Calculated properties

Within r2SCAN+U, TiHgAg2F6 [P-31m] is found to have a total spin moment of 0.00 μB/formula unit. Within r²SCAN, ZrMg4Pr [P4/nmm] (remark: 4f moments left out) is found to have a total spin moment of 0.00 μB/formula unit.